Calculations on Al1 Cu2 Pt1 (I-4m2) with MACE-MPA-0 (machine-learned potential) yield a frequency of the lowest Γ-point optical mode (negative values denote imaginary frequencies) of 95.28 cm⁻¹. With PET-OMat-S (machine-learned potential), we obtain for TaAuPtNi (I-4m2) a frequency of the lowest Γ-point optical mode (negative values denote imaginary frequencies) of 89.84 cm⁻¹. With PBEsol, we obtain for ordered Mg<sub>0.5</sub>Hg<sub>0.5</sub>O (C2/c) a frequency of the lowest Γ-point optical mode (negative values denote imaginary frequencies) of 41.04 cm⁻¹. With optB88-vdW, we obtain for SnZrS2Se2 (C2/m) a frequency of the lowest Γ-point optical mode (negative values denote imaginary frequencies) of 20.11 cm⁻¹. With PBEsol, we obtain for Mg4 Sc1 Sr1 (F-43m) a frequency of the lowest Γ-point optical mode (negative values denote imaginary frequencies) of 112.1 cm⁻¹. Calculations on Ca2 O6 Sc1 Ta1 (P4/mmm) with SevenNet-0 (machine-learned potential) yield a frequency of the lowest Γ-point optical mode (negative values denote imaginary frequencies) of -223.6 cm⁻¹. Calculations on Ti2Sn2Te3SSe4 (P1) with r2SCAN yield a frequency of the lowest Γ-point optical mode (negative values denote imaginary frequencies) of 32.04 cm⁻¹. Calculations on C15 YIr<sub>2</sub> (Fd-3m) with PBEsol yield a frequency of the lowest Γ-point optical mode (negative values denote imaginary frequencies) of 55.00 cm⁻¹.